Computed values

* LuGe₂TaO₈ (space group I-4, no. 82): HSE06+BSE (remark: doubtful) E_B of the lowest-lying direct exciton 0.738 eV, excitation energy of the lowest-lying bright excitonic state 4.416 eV, real part of the complex refractive index at 589 nm with excitonic effects 2.193
* W₅Sb₄ (space group I4/m, no. 87): r2SCAN meta-GGA principal component of the electric field gradient at the antimony site -18.8 ×10²¹ V/m², η of the EFG at Sb 0.76, absolute value of eQV_zz/h at the antimony nucleus 246 MHz, maximum antimony nuclear quadrupole resonance (NQR) frequency 67.8 MHz
* Sc₂Nb₃Ge₄ (space group P2₁/c, no. 14): r2SCAN meta-GGA N(E_F) 0.43 per eV per atom
* Sc₃IrO₆ (space group R-3, no. 148), neutral missing Sc atom (v_{Sc}), 40 atoms per supercell: r2SCAN meta-GGA largest atomic spin magnetic moment 0.503 Bohr magnetons